formula  space group  case  functional  remark  ε(0)  observed
vacancy-ordered double perovskite SnRb₂Cl₆  -  uniaxial strain ∥ [001]: -2%  PBEsol  -  7.7  -
ordered Ga₀.₂₅Al₀.₇₅P  Pmm2  biaxial ε∥ = -0.75%, (100) plane  PBEsol  -  11.0  -
Mn₂BaP₂  I4/mmm  -  r²SCAN, with HSE06's ε∞  -  20.3  -
Sr₃Ba₃P₃I₂Cl  Cm  -  r2SCAN  -  14.1  -
VLi₃SSe₃  R3m  -  PBEsol  -  4.5  -
WSr₃N₄  Pmn2₁  -  r2SCAN  -  10.1  -
Ga3AlSb4  P-43m  -  r²SCAN and r²SCAN+rVV10  -  14.8  -
CdCu₂SiSe₄  I4̄2m  -  r2SCAN  -  11.2  -
NbBiBaO₆  P3̄1c  -  r2SCAN  -  18.4  -
Nb₂Ca₂O₇  C2/m  -  r2SCAN  -  11.0  Nb2Ca2O7 (phase not stated): static permittivity = 46
Zn2Fe2OTe3  P-4m2  -  r²SCAN and PBEsol+U  -  18.5  -
Hg2SiSe4  I-42m  -  PBEsol  doubtful  17.1  -
Cu2O  Pn-3m  -  r2SCAN  -  9.2  static permittivity = 7.11
AuMgSeI  Pmc2₁  -  HSEsol  -  6.2  -
wurtzite GaN  -  -  B3LYP  -  9.9  static permittivity = 9 (300 K)
IrCa₄O₆  R3̄c  -  PBEsol+U  -  19.2  -
GaO  Immm  -  r²SCAN+D3(BJ)-ATM  -  14.8  -
BaCaMgSbAs  Cmc21  -  r²SCAN and r²SCAN+rVV10  -  16.6  -
ordered In₀.₅Al₀.₅P  P4̄m2  ε_biax = +3% in the (100) plane, all other strains zero  r2SCAN  -  11.6  -
LiScNiGe  F-43m  -  PBEsol  doubtful  27.7  -
SrFe2(PO4)2  P21/c  -  r²SCAN+U and HSE06  -  10.2  -
CdPb₄Te₅  R3̄m  -  PBEsol  doubtful  132.6  -
MoLuO₄Br  P1̄  -  r2SCAN  -  10.0  -
TcH₃C₂O₂Cl₂  P1̄  -  r²SCAN+rVV10 and HSE06  -  4.6  -
NaMgSb  F-43m  -  LDA  doubtful  13.5  -
NbInSr₂O₆  Fm3̄m  -  r2SCAN  -  120.6  NbInSr2O6 (phase not stated): static permittivity = 26 (ceramic, microwave frequency)
AlGaTe5  I-4  -  r2SCAN  -  20.3  -
HoKRb₂F₆  P2₁/c  -  r2SCAN  -  7.6  -
CaP  P-62m  -  r2SCAN  -  11.8  -
MgSe  P4₂/mnm  ε_biax = +1.6% in the (100) plane, all other strains zero  PBEsol  -  7.2  -
C₅H₆BiCl₄N  Cc  -  r²SCAN and r²SCAN+rVV10  -  7.2  -
orthorhombic LiVO₅P  -  -  r²SCAN+U and HSE06  -  9.5  -